AgBi₄Li₇Mn₂ (Cm, #8) by r2SCAN+rVV10 → ρ 6.37 g/cc, cohesive energy 2.64 eV/atom